Calculations on MgCuSTe (P4/mmm) with PBEsol+D3(BJ) yield a conventional cell volume of 74.26 Å³, a number of formula units Z of 1 and a volume per atom of 18.56 Å³.

With r2SCAN+SOC, we obtain for Hf2CS MAX phase a conventional cell volume (8 atoms) of 118.6 Å³ and a volume per atom of 14.82 Å³.

With rev-vdW-DF2, we obtain for SO2Cl2 (Fdd2) a conventional cell volume (Z = 8) of 862.0 Å³.

With DFT (r2SCAN), we obtain for SrAg2Te2 (P-3m1) a conventional cell volume of 147.3 Å³ and a number of formula units Z of 1.

Calculations on RbMgP (P4/nmm) with DFT (LDA) yield a conventional cell volume of 149.8 Å³ and a number of formula units Z of 2.

Calculations on CdBePH (P3m1) with DFT (LDA) yield a conventional cell volume (Z = 1) of 49.66 Å³ and a volume per atom of 12.42 Å³.

With DFT (r2SCAN), we obtain for Ca2ScTaO6 (R-3) a conventional cell volume (hexagonal axes, 30 atoms) of 371.0 Å³.

With DFT (r2SCAN), we obtain for RbNaAu4P2 (I-4) a conventional cell volume of 479.0 Å³, a number of formula units Z of 2 and a volume per atom of 29.94 Å³.